DFT results

Task: estimate the r2SCAN+rVV10 result for Imm2 Cu₂SnTe₃(010)/Pa-3 PtAs₂(110).
Answer: minimum distance across the interface d_min 2.39 Å and interface dipole Δ -0.57 eV

Task: estimate the r²SCAN result for the TiCr₃Al₂C₂(10-11) surface (P3m1, #156) (top layer Al, then Cr and C).
Answer: WF 4.47 eV

Task: estimate the r²SCAN result for Mg₃TiO₅ (R-3m, #166).
Answer: formation energy per atom -3.12 eV/atom

Task: estimate the vdW-DF2 result for Ba₂CoGe (R3m, #160).
Answer: N(E) within ~0.4 eV of EF 1.173 states/eV per atom

Q: What does r2SCAN+rVV10 give for BaPb2O2Te (P21/m)?
A: The mean atoms-in-molecules (AIM) basin volume for Ba is 25.9 Å³, the mean atoms-in-molecules (AIM) basin volume for Pb is 27.3 Å³, the mean atoms-in-molecules (AIM) basin volume for O is 15.3 Å³ and the mean atoms-in-molecules (AIM) basin volume for Te is 46.1 Å³.

Task: estimate the r²SCAN result for BaCu₃ (P6₃/mmc, #194).
Answer: Fermi-level DOS projected onto Ba 5d orbitals (per eV per Ba atom) 0.80 and Fermi-level DOS projected onto Cu 3d orbitals (per eV per Cu atom) 0.11

Q: What does r²SCAN give for FePd₂Au (R3m, #160)?
A: The closest Fe–Pd contact distance is 2.60 Å and the first-neighbor distance r(Au–Au) is 2.79 Å.

Task: estimate the r²SCAN result for antifluorite Rh₂P.
Answer: rhodium phonon band centre 185 1/cm and phosphorus phonon band centre 319 1/cm